Computed values

Compound  Symmetry  Theory  Onset of opposite-spin states below the top of the valence band [eV]  Fully spin-polarised energy range at the bottom of the conduction band [eV]
Li3WF7  #160  r²SCAN+U  2.91  0.80